Calculated properties

At the r²SCAN level, Al2GeS in I-42d (at 300 K) shows an upper cut-off frequency enclosing 50% of the integrated spectral thermal conductivity κ(ω) of 51 cm-1 and an upper cut-off frequency enclosing 90% of the integrated spectral thermal conductivity κ(ω) of 131 cm-1.